## CoPd3Si8 in Pm-3m
HSE results
unit cell volume (12 atoms): 177.3 Å³